| formula | symmetry | theory | result |
|---|---|---|---|
| delta-Al$_{3}$Ni$_{2}$ | P-3m1 | PBEsol+DMFT | electronic heat capacity coefficient γ 3.360 mJ/(mol K²) |
| Ag$_{5}$InGa$_{2}$ | Immm | DFT-r2SCAN | energy above hull 56 meV/atom; cohesive energy 2.78 eV/atom; states at Fermi level 0.29 per eV per atom; unenhanced Sommerfeld coefficient 5.44 mJ/(mol K²); density 9.21 g/cm³ |